formula  space group  case  method  electronic density of states near the Fermi level (within about 0.2 eV) [states/eV per atom]  mean in-plane stress σ_∥ (positive = tensile) [GPa]
Au3InBi  P3m1, trigonal  +3% equibiaxial strain in (0001), other strain components zero  GGA-PBEsol  0.355  5.047